Calculated properties

According to DFT (r2SCAN), Na2PdSe2 (sodium palladium selenide) (space group Cmc2_1) has a n (E ∥ a) of 3.277, a refractive index for light polarized along the b axis of 2.217 and a refractive index for light polarized along the c axis of 2.482.